formula  space group  functional  remark  result
D03 TaW₃  -  EAM (force field)  -  volume of the conventional unit cell (16 atoms) 260.4 Å³
Pt₄Si₃Zn₃  P2/m, No. 10  PET-OMAD-S (machine-learned potential)  -  volume of the unit cell 153.6 Å³; number of atoms in the cell 10; volume per atom 15.36 Å³
LiNaO  F4̄3m, No. 216  DFT (LDA)  -  cell volume (Z = 4) 131.2 Å³; volume per atom 10.94 Å³
PuH2Cl6  C2/c  r2SCAN+rVV10  -  unit cell volume 899.6 Å³; number of atoms in the cell 36; volume per atom 24.99 Å³
CdHg₄Se₅  I4̄m2, No. 119  DFT-PBE  -  conventional cell volume 611.4 Å³; number of formula units Z 2
BCaO₄Sc  Pnma, No. 62  DFT-r2SCAN  -  cell volume 322.8 Å³; number of formula units Z 4
CaSn  Cmcm, No. 63  r2SCAN+rVV10  -  volume of the unit cell (8 atoms) 239.2 Å³
F₂Ge  P3̄m1, No. 164  rev-vdW-DF2  -  cell volume (3 atoms) 46.23 Å³; volume per atom 15.41 Å³
ordered Hg₀.₅Zn₀.₅S₀.₅Se₀.₅  R3m, No. 160  Stillinger-Weber (force field)  -  conventional cell volume (hexagonal axes) 285.2 Å³; number of atoms in the cell 12
CrO₅Ru  C2/c, No. 15  r2SCAN+rVV10  -  unit-cell volume 346.6 Å³; number of atoms in the cell 28
I₂Sn  P6₃mc, No. 186  r2SCAN+rVV10  -  cell volume 244.1 Å³; number of formula units Z 2; volume per atom 40.68 Å³
Fe₉Si₂Zn  I4/mmm, No. 139  DFT-r2SCAN  -  volume of the unit cell 277.0 Å³; number of atoms in the cell 24; volume per atom 11.54 Å³
ZrCoSi2  Cmcm  DFT-PBE  -  unit-cell volume (16 atoms) 236.0 Å³
BrCl₃H₄Sr₄  I4mm, No. 107  DFT-PBE  -  cell volume (Z = 2) 493.7 Å³
Ga₂S₅SrZn  P1, No. 1  DFT-r2SCAN  -  volume of the unit cell (72 atoms) 1681 Å³
TbCd3  Cmcm  DFT-r2SCAN  -  cell volume V 373.0 Å³; number of atoms in the cell 16
As₂Sb₃SeY₆  C2/m, No. 12  r2SCAN+rVV10  -  conventional cell volume 643.2 Å³; number of atoms in the cell 24
tetragonal BiLaOS₂  -  vdW-DF-cx  -  unit-cell volume (10 atoms) 223.9 Å³
Cl₂HTl  P2₁/m, No. 11  vdW-DF-cx  doubtful: it relaxed to a cell whose proportions differ from the given one's by over 8%  volume of the conventional unit cell 213.5 Å³; number of formula units Z 2
AuLaSi  P6̄m2, No. 187  DFT-r2SCAN  -  unit cell volume (Z = 1) 70.38 Å³; volume per atom 23.46 Å³
Sc2SiBSe  P63/mmc  DFT-r2SCAN  -  conventional cell volume (Z = 2) 158.0 Å³
Au₅Mn₃  P4/mmm, No. 123  DFT-PBEsol  -  unit cell volume (8 atoms) 127.5 Å³
orthorhombic BaO₃Ti  -  DFT-PBE  -  unit cell volume 134.0 Å³; number of formula units Z 2; volume per atom 13.40 Å³
L12 Al₃Y  -  DFT-r2SCAN  -  cell volume V 76.49 Å³; number of atoms in the cell 4
Hf₂Sb₃Sn  P4̄m2, No. 115  PET-OMAD-S (machine-learned potential)  -  cell volume V 139.4 Å³; number of atoms in the cell 6
BaLaPd2Ga2  P-3m1  SCAN+rVV10  -  cell volume 146.9 Å³; number of formula units Z 1
NaSe₂Zr  R3̄m, No. 166  r2SCAN+rVV10  -  unit cell volume (hexagonal axes) 266.5 Å³; number of atoms in the cell 12
alpha-CsI₃Sn  Pm3̄m, No. 221  PET-OMAD-S (machine-learned potential)  -  unit cell volume (Z = 1) 229.1 Å³
Al₈AsP₇  Pmm2, No. 25  GFN1-xTB (tight binding)  -  cell volume 343.2 Å³; number of formula units Z 1
Ca₂NiRh  R3m, No. 160  r2SCAN+rVV10  -  volume of the unit cell (hexagonal axes) 316.7 Å³; number of formula units Z 3
GeHfO₄  P2₁/c, No. 14  DFT-PBEsol  -  conventional cell volume 130.0 Å³; number of formula units Z 2
Ca₂Cu₃  P3̄m1, No. 164  DFT-HSE06  -  unit-cell volume (5 atoms) 122.6 Å³; volume per atom 24.53 Å³